Ca2HfSc3Ir4 (C222, #21) | PBEsol | conventional cell volume (Z = 2): 423.6 Å³
Ag2Au3Ga (C2/c) | r2SCAN | conventional cell volume: 416.2 Å³ | number of atoms in the cell: 24 | volume per atom: 17.34 Å³
La3PbC (Pm-3m, #221) | r2SCAN | unit cell volume: 143.7 Å³ | number of formula units Z: 1 | volume per atom: 28.73 Å³
T2-MgAl2C2 | PET-OMAD-S (machine-learned potential) | cell volume (Z = 1): 56.73 Å³
Cu2SiTe3 (Cc, #9) | r2SCAN | unit cell volume (24 atoms): 623.8 Å³ | volume per atom: 25.99 Å³
Ta5Ga2Si (I4/mcm, #140) | r2SCAN | conventional cell volume: 522.9 Å³ | number of formula units Z: 4
ZnSnN2 (Ima2) | PBE | unit cell volume (Z = 8): 448.2 Å³
ZrTiSe4 (P2/m, #10) | LDA | unit cell volume: 131.1 Å³ | number of formula units Z: 1
CaY6ThON7 (P4/mmm) | r²SCAN+rVV10 | conventional cell volume: 237.9 Å³ | number of atoms in the cell: 16
silver subfluoride (Ag2F) (P-3m1, #164) | PBE | volume of the unit cell (Z = 1): 46.52 Å³
ZnAl2SiN4 (I-42m, #121) | r²SCAN+rVV10 | unit cell volume: 164.5 Å³ | number of formula units Z: 2
rutile (TiO2) | MACE-MPA-0 (machine-learned potential) | unit-cell volume (Z = 2): 64.08 Å³
Ba2CuS2Br2 (I4/mmm, #139) | rev-vdW-DF2 | unit cell volume: 378.8 Å³ | number of atoms in the cell: 14
Ba3GeN (Pm-3m, #221) | optB88-vdW | cell volume V: 164.9 Å³ | number of atoms in the cell: 5
Ta3Nb2 (I4/mmm, #139) | r2SCAN | cell volume: 180.6 Å³ | number of atoms in the cell: 10
InGa5N6 (P31m, #157) | PBEsol | unit cell volume: 143.7 Å³ | number of atoms in the cell: 12 | volume per atom: 11.98 Å³